We ran DFT-r2SCAN on ZrTiW2C3 (space group Cm) and found that its unit-cell volume (14 atoms) is 170.8 Å³.

When ordered Al$_{0.5}$In$_{0.5}$SiTe$_{3}$ (space group P312) is calculated with rev-vdW-DF2, the unit-cell volume is 302.4 Å³, the number of atoms in the cell is 10 and the volume per atom is 30.24 Å³.

We ran PET-OMat-S (machine-learned potential) on InFeO3 (space group P63/mmc) and found that its unit-cell volume (10 atoms) is 123.0 Å³.

When TiMoPd6 (space group P63/mmc) is calculated with DFT-r2SCAN, the unit-cell volume (16 atoms) is 239.0 Å³.

When CrF$_{2}$ (space group P2$_{1}$/c) is calculated with OFR2, the unit-cell volume (6 atoms) is 77.64 Å³.

When SrCaY2In4 (space group R-3m) is calculated with DFT-r2SCAN, the unit-cell volume (hexagonal axes) is 682.3 Å³, the number of atoms in the cell is 24 and the volume per atom is 28.43 Å³.

When HfZrTi2Cr8 (space group P3m1) is calculated with DFT-PBE, the unit-cell volume is 170.9 Å³ and the number of formula units Z is 1.

When Hf$_{2}$MoIn (space group P4/mmm) is calculated with DFT-r2SCAN, the unit-cell volume is 79.84 Å³ and the number of formula units Z is 1.